First-principles data

We ran r2SCAN on InO6RhSb (space group P-31c) and found that its Fermi-level density of states g(EF) in the presence of SOC is 0.33 per eV per atom. We ran r2SCAN+U on FeGeIrO6 (space group P-31c) and found that its Fermi-level density of states g(EF) in the presence of SOC is 0.12 per eV per atom. We ran r2SCAN on Pt3Rh3W2 (space group Pm) and found that its Fermi-level density of states g(EF) in the presence of SOC is 0.94 per eV per atom and its atomization energy per atom with SOC is 6.05 eV/atom. When Hf3Rh2Au3 (space group P-62m) is calculated with r2SCAN, the Fermi-level density of states g(EF) in the presence of SOC is 0.52 per eV per atom. We ran r2SCAN on HfMg5Pd6 (space group Immm) and found that its Fermi-level density of states g(EF) in the presence of SOC is 0.43 per eV per atom. We ran r2SCAN on Pd8Sb2Si (space group C2/m) and found that its Fermi-level density of states g(EF) in the presence of SOC is 0.29 per eV per atom. When Al6Au2Zn (space group Immm) is calculated with r2SCAN, the Fermi-level density of states g(EF) in the presence of SOC is 0.24 per eV per atom. When HfSc2Zr (space group Pmm2) is calculated with r2SCAN, the Fermi-level density of states g(EF) in the presence of SOC is 1.23 per eV per atom and the atomization energy per atom with SOC is 4.84 eV/atom. We ran r2SCAN on Pt2Ta3V3 (space group Pmm2) and found that its Fermi-level density of states g(EF) in the presence of SOC is 0.70 per eV per atom and its atomization energy per atom with SOC is 6.31 eV/atom. When Fe8GaHf3 (space group R3m) is calculated with r2SCAN, the Fermi-level density of states g(EF) in the presence of SOC is 0.54 per eV per atom. When YbRhIn2 (space group Cmcm) is calculated with r2SCAN, the Fermi-level density of states g(EF) in the presence of SOC is 1.50 per eV per atom. We ran r2SCAN on Ag6SbZn (space group P4/mmm) and found that its Fermi-level density of states g(EF) in the presence of SOC is 0.31 per eV per atom. We ran r2SCAN on IrNiScSi2 (space group I-4m2) and found that its Fermi-level density of states g(EF) in the presence of SOC is 0.46 per eV per atom and its atomization energy per atom with SOC is 5.75 eV/atom. When AsPt8Y2 (space group Amm2) is calculated with r2SCAN, the Fermi-level density of states g(EF) in the presence of SOC is 0.43 per eV per atom. We ran r2SCAN on CuIrSr (space group Imma) and found that its Fermi-level density of states g(EF) in the presence of SOC is 0.55 per eV per atom. When AgAu2BaSi (space group P4/mmm) is calculated with r2SCAN, the Fermi-level density of states g(EF) in the presence of SOC is 0.33 per eV per atom. When HfZrCSe (space group P63mc) is calculated with r2SCAN, the Fermi-level density of states g(EF) in the presence of SOC is 0.16 per eV per atom. We ran r2SCAN on Co2Pt3 (space group I4/mmm) and found that its Fermi-level density of states g(EF) in the presence of SOC is 0.74 per eV per atom and its atomization energy per atom with SOC is 5.07 eV/atom. We ran r2SCAN on Au2MnPd2 (space group C2/m) and found that its Fermi-level density of states g(EF) in the presence of SOC is 0.34 per eV per atom. When AgLaPtSn2 (space group P4/nmm) is calculated with r2SCAN, the Fermi-level density of states g(EF) in the presence of SOC is 0.35 per eV per atom. We ran r2SCAN on Hf2Pd (space group Fd-3m) and found that its Fermi-level density of states g(EF) in the presence of SOC is 1.02 per eV per atom. When Na2PaPuTe4 (space group P2/m) is calculated with r2SCAN+rVV10, the Fermi-level density of states g(EF) in the presence of SOC is 0.69 per eV per atom. We ran r2SCAN on CaO3Os (space group Pnma) and found that its Fermi-level density of states g(EF) in the presence of SOC is 0.32 per eV per atom and its atomization energy per atom with SOC is 5.65 eV/atom. We ran r2SCAN on GaPt2Sn (space group P-6m2) and found that its Fermi-level density of states g(EF) in the presence of SOC is 0.35 per eV per atom. We ran r2SCAN on AgBiO5V (space group C2/c) and found that its Fermi-level density of states g(EF) in the presence of SOC is 0.06 per eV per atom. We ran r2SCAN on C2RuU2 (space group I4/mmm) and found that its Fermi-level density of states g(EF) in the presence of SOC is 0.49 per eV per atom. When NiPd2Sn4 (space group C2/m) is calculated with r2SCAN, the Fermi-level density of states g(EF) in the presence of SOC is 0.40 per eV per atom. We ran r2SCAN on InTaS2 (space group P-6m2) and found that its Fermi-level density of states g(EF) in the presence of SOC is 0.33 per eV per atom. When Al3Au2Y3 (space group P-62m) is calculated with r2SCAN, the Fermi-level density of states g(EF) in the presence of SOC is 0.55 per eV per atom. We ran r2SCAN on AuRhZn2 (space group P4/mmm) and found that its Fermi-level density of states g(EF) in the presence of SOC is 0.32 per eV per atom. We ran r2SCAN+U on Na3NiO8Sn3 (space group R-3m) and found that its Fermi-level density of states g(EF) in the presence of SOC is 0.08 per eV per atom. We ran r2SCAN on HfCo5 (space group P6/mmm) and found that its Fermi-level density of states g(EF) in the presence of SOC is 1.09 per eV per atom and its atomization energy per atom with SOC is 4.94 eV/atom.